DFT results

Calculations on the (001) facet of BaIrP (space group Cmce, orthorhombic) (slab thickness = 7.7 Å) with HSE yield a surface ionization energy of 4.0 eV. Calculations on zirconium on the yttrium site (Zr_Y) in tetragonal double perovskite barium yttrium tantalate with r²SCAN with HSE06 band edges (remark: further charges may be stable) yield a trap level Et − Ev (0/+) of 5.05 eV and a donor ionization energy (0/+) of 0.01 eV. Calculations on SrAg3Au (space group I4mm, tetragonal) with r²SCAN yield a bulk modulus B0 of 64 GPa. With r²SCAN, we obtain for Au4Be3 (space group I4/mmm) an average volume per atom of 14 Å^3/atom. With r²SCAN+rVV10 with HSE06 band edges, we obtain for a tellurium monovacancy (V_Te) in AgAl3As2Te2 (space group P-4m2, tetragonal) (remark: further charges may be stable) an acceptor ionization energy (-/0) of 0.75 eV, a trap depth Ec − Et (-/0) of 0.78 eV, a trap level Et − Ev (2-/-) of 1.35 eV and a trap depth Ec − Et (2-/-) of 0.19 eV. With HISS, we obtain for BiTeS2 (space group C2, monoclinic) a calculated lowest direct bandgap of 1.504 eV. With HSE, we obtain for Rb2ScInO4 (space group P-3m1, trigonal) a calculated Eg (direct) of 4.21 eV and a calculated band gap with SOC of 4.20 eV. With r²SCAN+rVV10, we obtain for C14H8Cl4K2O5 (space group C2/c, monoclinic) a ratio of bulk to shear moduli (K/G) of 3.27, a compressional wave velocity of 3.66 km s⁻¹, a transverse acoustic velocity of 1.71 km s⁻¹, an average elastic wave velocity vm of 1.92 km s⁻¹, a ΘD of 246 K and a theoretical minimum κL of 0.73 W m-1 K-1. Calculations on the 121Sb Mössbauer spectrum of Sc2Cu2Sb (space group P4/mbm, tetragonal) with r²SCAN yield a Sb Mössbauer shift δ (w.r.t. InSb) of 1.92 mm/s, an e²qQ for Sb of 5.73 mm/s, a Vzz(Sb) of -13.1 ×10²¹ V/m² and an asymmetry parameter of the electric field gradient at Sb of 0.00. With HSE, we obtain for a neutral selenium interstitial (Se_i) in ordered Mg0.2Cd0.4Zn0.4Se (space group R3m, rhombohedral) (40-site supercell) a calculated widest band gap in the vicinity of the Fermi level of 1.947 eV and a calculated energy of the lowest unoccupied state relative to the highest occupied state of 1.947 eV. Calculations on Nb2W3Mo4 (space group P-3m1) with r²SCAN yield a distance between nearest molybdenum atoms of 2.71 Å, a nearest-neighbour W–Mo distance of 2.74 Å and a nearest-neighbour Nb–Mo distance of 2.75 Å. Calculations on Ga2GeSb (space group I-42d) with r²SCAN+rVV10 yield a CIE 1976 lightness of 56, an a* of -5, a yellowness (b*) of -9 and a C* of 10. Calculations on 3R-molybdenum ditelluride with r²SCAN and r²SCAN+rVV10 yield a max. polar LO freq. of 293 cm^-1. Calculations on PtAu3 (space group C2/m, monoclinic) (biaxially strained by +1.2% in the (001) plane) with EAM (force field) yield an energy relative to the unstrained structure of 1.762 meV per atom and a mean in-plane stress (negative in compression) of 1.296 GPa. With DFT-LDA, we obtain for In2Al2AsSb3 (space group Pmm2) a longitudinal wave velocity of the polycrystalline aggregate of 4.235 km s⁻¹, a polycrystalline transverse sound velocity of 2.345 km s⁻¹ and a θD from elastic constants of 252.2 K. Calculations on AlAsSe3 (space group C2/m) with r²SCAN+rVV10 yield an avg. on-site spring constant k of Al of 148 N/m, an avg. on-site spring constant k of As of 154 N/m and an avg. on-site spring constant k of Se of 120 N/m. Calculations on a rubidium monovacancy (V_Rb) in RbBiCr4O14 (space group P2_1/c, monoclinic) (assuming phase equilibrium with the bulk decomposition products) with r²SCAN with HSE06 band edges (remark: further charges may be stable) yield a formation energy at the VBM for charge state +1 of 0.85 eV and a formation energy at the VBM for charge state -1 of 2.56 eV. Calculations on the (001) facet of Ca5Pb6Bi4Te18 (space group C2/m, monoclinic) with r²SCAN+rVV10 yield a γ_surf of 0.2 J m⁻². Calculations on Rb6Mn3Br14 (space group P3, trigonal) with r²SCAN+U+rVV10 yield an average volume per atom of 36 Å^3/atom. With HSE06 + spin-orbit coupling, we obtain for Sr3Ga2P4 (space group C2/c, monoclinic) an undoped Seebeck coefficient at 900 K of 280 μV K⁻¹. Calculations on Ba4RhGa3 (space group Pmm2, orthorhombic) with r²SCAN yield an average volume per atom of 34 Å^3/atom. With r²SCAN, we obtain for NaLaMgH6 (space group P3, trigonal) a Vzz(Na) of -0.011 ×10²¹ V/m², an asymmetry parameter of the electric field gradient at Na of 0.00, a magnitude of e²qQ/h at the Na site of 0.026 MHz, a highest Na NQR frequency of 0.013 MHz, a Vzz(La) of -9.76 ×10²¹ V/m² and an asymmetry parameter of the electric field gradient at La of 0.00. Calculations on Ba3MnPuS6 (space group R-3c, rhombohedral) with r²SCAN+rVV10 yield a Vzz(Ba) of 5.32 ×10²¹ V/m², an asymmetry parameter of the electric field gradient at Ba of 0.32, a magnitude of e²qQ/h at the Ba site of 30.4 MHz, a highest Ba NQR frequency of 15.4 MHz, a Vzz(Mn) of -0.72 ×10²¹ V/m² and an asymmetry parameter of the electric field gradient at Mn of 0.00. Calculations on O3-sodium cobalt oxide (+2% (0001) biaxial strain, out-of-plane dimension fixed) with GGA-PBEsol yield a mean nearest-neighbour (NN) spacing of 2.049 Å, a minimum distance from O to its nearest neighbors of 1.947 Å and a distance from O to its farthest first-shell neighbor of 1.947 Å.